Computed values

HSE06 gives AuInSe2 (R-3m) a ΔH$_f$ of -0.42 eV/atom.
r2SCAN gives BiB$_2$O$_4$F (P3$_2$) (at a temperature of 300 K) a lattice thermal conductivity (k$_L$) of 2.5 W/(m·K), a lattice thermal conductivity without isotope scattering of 2.5 W/(m·K), a lattice thermal conductivity at a grain size of 100 nm of 1.8 W/(m·K), a lattice thermal diffusivity (D$_{lat}$) of 1.1 mm²/s, an isochoric heat capacity per unit volume of 2.35 MJ/(m³ K) and an anharmonic phonon line width in % of frequency (heat-capacity-weighted average) of 1.8.
HSE06 predicts that the ZnBaP(110) surface (C2/m) (11.7 Å thick layer) (remark: doubtful: this k-mesh is coarse for a metal) has a surface electron affinity of 2.19 eV.
r2SCAN+U+rVV10 gives CoKBr$_2$F (P2$_1$/m) an electron DOS mass m$_{de}$ of 20 m_0, an effective density of states for electrons at room temperature of 2.3e+21 per cm³, a CB1–CB2 separation within the CBM spin channel of 0.00 eV, a m$_h$ of 9.2 m_0, a hole density-of-states effective mass of 8.3 m_0 and an effective DOS N$_v$ (T = 300 K) of 6e+20 per cm³.
r2SCAN predicts that PtSrGe (P2$_1$3) has a shear modulus of 22.3 GPa, a Young's modulus of elasticity of 61.0 GPa, a Poisson's ratio σ of 0.37, a D$_{calc}$ of 8.11 g/cm3, a bulk modulus B of 78.3 GPa and a universal anisotropic index of 0.74.
r2SCAN predicts that Zn$_7$Ir (Fm$\bar{3}$m) has a DOS at the Fermi level (SOC included) of 0.32 per eV per atom and a cohesive energy with SOC of 2.20 eV/atom.
r2SCAN+rVV10 predicts that Ba2CaSnSe4 (P2/m) (remark: has imaginary modes) has a most negative vibrational frequency of the lattice of -33 cm⁻¹, a maximum phonon wavenumber of 212 cm⁻¹ and a highest LO phonon frequency at Γ of 212 cm⁻¹.
HSE06 predicts that L12 Rh$_3$Ta (Pm$\bar{3}$m) (sheared by +4.5% between the [110] and [001] axes) (remark: without LO-TO splitting) has a highest optical phonon frequency at Γ of 266 cm⁻¹.